crystal & space group & method & result \\
\hline
Ga$_5$AlSi$_6$P$_6$ & Cm & PET-OMat-S (machine-learned potential) & volume of the conventional unit cell (Z = 2) 746.3 Å³ \\
CrNa$_3$H$_6$ & C2/m & HSEsol & unit cell volume (Z = 2) 220.9 Å³; volume per atom 11.04 Å³ \\